Computed values

Calculations on 3R-Lu$_2$CCl$_2$ with HSE06 yield a computed band gap of 1.7 eV. Calculations on tetragonal Pd$_6$GeSb [P4/mmm, No. 123] with r2SCAN yield a states at the Fermi level of 0.39 per eV per atom.